With r2SCAN+rVV10, we obtain for Ba2InBiO (P21/m) (at 300 K) an upper cut-off frequency enclosing 50% of the integrated spectral thermal conductivity κ(ω) for 100 nm grains of 39 cm⁻¹ and an upper cut-off frequency enclosing 90% of the integrated spectral thermal conductivity κ(ω) for 100 nm grains of 96 cm⁻¹.
With r2SCAN meta-GGA, we obtain for CaAgVO₄ (Pnma) (at 300 K) an upper cut-off frequency enclosing 50% of the integrated spectral thermal conductivity κ(ω) for 100 nm grains of 78 cm⁻¹ and an upper cut-off frequency enclosing 90% of the integrated spectral thermal conductivity κ(ω) for 100 nm grains of 262 cm⁻¹.
With r2SCAN+U, we obtain for Al3CrO6 (Pc) (at 600 K) an upper cut-off frequency enclosing 50% of the integrated spectral thermal conductivity κ(ω) for 100 nm grains of 161 cm⁻¹ and an upper cut-off frequency enclosing 90% of the integrated spectral thermal conductivity κ(ω) for 100 nm grains of 374 cm⁻¹.
With r2SCAN meta-GGA, we obtain for BaY₂PdO₅ (P4/mbm) (at 600 K) an upper cut-off frequency enclosing 50% of the integrated spectral thermal conductivity κ(ω) for 100 nm grains of 87 cm⁻¹ and an upper cut-off frequency enclosing 90% of the integrated spectral thermal conductivity κ(ω) for 100 nm grains of 430 cm⁻¹.
Calculations on GeAsTe3 (P21/m) (at 300 K) with r2SCAN+rVV10 yield an upper cut-off frequency enclosing 50% of the integrated spectral thermal conductivity κ(ω) for 100 nm grains of 34 cm⁻¹ and an upper cut-off frequency enclosing 90% of the integrated spectral thermal conductivity κ(ω) for 100 nm grains of 129 cm⁻¹.
Calculations on Gd3FeO6 (Cmc21) (at 600 K) with r2SCAN+U yield an upper cut-off frequency enclosing 50% of the integrated spectral thermal conductivity κ(ω) for 100 nm grains of 55 cm⁻¹ and an upper cut-off frequency enclosing 90% of the integrated spectral thermal conductivity κ(ω) for 100 nm grains of 190 cm⁻¹.
Calculations on Ca₂Hf₃O₈ (C2/m) (at 300 K) with r2SCAN meta-GGA yield an upper cut-off frequency enclosing 50% of the integrated spectral thermal conductivity κ(ω) for 100 nm grains of 68 cm⁻¹ and an upper cut-off frequency enclosing 90% of the integrated spectral thermal conductivity κ(ω) for 100 nm grains of 225 cm⁻¹.
Calculations on Ca₃BiN (P6₃/mmc) (at 600 K) with r2SCAN+rVV10 yield an upper cut-off frequency enclosing 50% of the integrated spectral thermal conductivity κ(ω) for 100 nm grains of 84 cm⁻¹ and an upper cut-off frequency enclosing 90% of the integrated spectral thermal conductivity κ(ω) for 100 nm grains of 299 cm⁻¹.
Calculations on CsDyCdSe₃ (Cmcm) (at 300 K) with r2SCAN+rVV10 yield an upper cut-off frequency enclosing 50% of the integrated spectral thermal conductivity κ(ω) for 100 nm grains of 44 cm⁻¹ and an upper cut-off frequency enclosing 90% of the integrated spectral thermal conductivity κ(ω) for 100 nm grains of 126 cm⁻¹.
With r2SCAN+U, we obtain for BaV₃O₈ (P2₁/m) (at 300 K) an upper cut-off frequency enclosing 50% of the integrated spectral thermal conductivity κ(ω) for 100 nm grains of 128 cm⁻¹ and an upper cut-off frequency enclosing 90% of the integrated spectral thermal conductivity κ(ω) for 100 nm grains of 379 cm⁻¹.
Calculations on Al2(HPO3)3 (P63/m) (at 300 K) with r2SCAN meta-GGA yield an upper cut-off frequency enclosing 50% of the integrated spectral thermal conductivity κ(ω) for 100 nm grains of 72 cm⁻¹ and an upper cut-off frequency enclosing 90% of the integrated spectral thermal conductivity κ(ω) for 100 nm grains of 207 cm⁻¹.
With r2SCAN+U, we obtain for Mg₇NiSi₄O₁₆ (P1̄) (at 600 K) an upper cut-off frequency enclosing 50% of the integrated spectral thermal conductivity κ(ω) for 100 nm grains of 123 cm⁻¹ and an upper cut-off frequency enclosing 90% of the integrated spectral thermal conductivity κ(ω) for 100 nm grains of 330 cm⁻¹.
With r2SCAN meta-GGA, we obtain for CsCl-type ruthenium monosilicide (at 600 K) an upper cut-off frequency enclosing 50% of the integrated spectral thermal conductivity κ(ω) for 100 nm grains of 169 cm⁻¹ and an upper cut-off frequency enclosing 90% of the integrated spectral thermal conductivity κ(ω) for 100 nm grains of 253 cm⁻¹.
Calculations on HfMoO4 (C2/m) (at 300 K) with r2SCAN+U yield an upper cut-off frequency enclosing 50% of the integrated spectral thermal conductivity κ(ω) for 100 nm grains of 118 cm⁻¹ and an upper cut-off frequency enclosing 90% of the integrated spectral thermal conductivity κ(ω) for 100 nm grains of 286 cm⁻¹.
With r2SCAN meta-GGA, we obtain for Ga2Al2As2O9 (Pbam) (at 300 K) an upper cut-off frequency enclosing 50% of the integrated spectral thermal conductivity κ(ω) for 100 nm grains of 75 cm⁻¹ and an upper cut-off frequency enclosing 90% of the integrated spectral thermal conductivity κ(ω) for 100 nm grains of 435 cm⁻¹.
Calculations on MnSbO4 (Cmmm) (at 600 K) with r2SCAN+U yield an upper cut-off frequency enclosing 50% of the integrated spectral thermal conductivity κ(ω) for 100 nm grains of 145 cm⁻¹ and an upper cut-off frequency enclosing 90% of the integrated spectral thermal conductivity κ(ω) for 100 nm grains of 335 cm⁻¹.
With r2SCAN meta-GGA, we obtain for SrLu₂O₄ (strontium lutetium oxide) (Cmcm) (at 300 K) an upper cut-off frequency enclosing 50% of the integrated spectral thermal conductivity κ(ω) for 100 nm grains of 96 cm⁻¹ and an upper cut-off frequency enclosing 90% of the integrated spectral thermal conductivity κ(ω) for 100 nm grains of 188 cm⁻¹.
Calculations on Cs2KCrF6 (Fm-3m) (at 300 K) with r2SCAN+U yield an upper cut-off frequency enclosing 50% of the integrated spectral thermal conductivity κ(ω) for 100 nm grains of 44 cm⁻¹ and an upper cut-off frequency enclosing 90% of the integrated spectral thermal conductivity κ(ω) for 100 nm grains of 166 cm⁻¹.
With r2SCAN meta-GGA, we obtain for CaGeF (R3̄m) (at 600 K) an upper cut-off frequency enclosing 50% of the integrated spectral thermal conductivity κ(ω) for 100 nm grains of 75 cm⁻¹ and an upper cut-off frequency enclosing 90% of the integrated spectral thermal conductivity κ(ω) for 100 nm grains of 158 cm⁻¹.
With r2SCAN+rVV10, we obtain for Sr₂MgBi₂ (Cmc2₁) (at 600 K) an upper cut-off frequency enclosing 50% of the integrated spectral thermal conductivity κ(ω) for 100 nm grains of 33 cm⁻¹ and an upper cut-off frequency enclosing 90% of the integrated spectral thermal conductivity κ(ω) for 100 nm grains of 74 cm⁻¹.
With r2SCAN+rVV10, we obtain for BiTeCl (bismuth tellurium chloride) (P6₃mc) (at 300 K) an upper cut-off frequency enclosing 50% of the integrated spectral thermal conductivity κ(ω) for 100 nm grains of 37 cm⁻¹ and an upper cut-off frequency enclosing 90% of the integrated spectral thermal conductivity κ(ω) for 100 nm grains of 101 cm⁻¹.
Calculations on I-copper tungsten sulfide (I4̄2m) (at 300 K) with r2SCAN+rVV10 yield an upper cut-off frequency enclosing 50% of the integrated spectral thermal conductivity κ(ω) for 100 nm grains of 57 cm⁻¹ and an upper cut-off frequency enclosing 90% of the integrated spectral thermal conductivity κ(ω) for 100 nm grains of 111 cm⁻¹.
With r2SCAN meta-GGA, we obtain for La2PN (P2/c) (at 600 K) an upper cut-off frequency enclosing 50% of the integrated spectral thermal conductivity κ(ω) for 100 nm grains of 50 cm⁻¹ and an upper cut-off frequency enclosing 90% of the integrated spectral thermal conductivity κ(ω) for 100 nm grains of 147 cm⁻¹.
With r2SCAN meta-GGA, we obtain for MgB2C2 (Pnnm) (at 300 K) an upper cut-off frequency enclosing 50% of the integrated spectral thermal conductivity κ(ω) for 100 nm grains of 403 cm⁻¹ and an upper cut-off frequency enclosing 90% of the integrated spectral thermal conductivity κ(ω) for 100 nm grains of 745 cm⁻¹.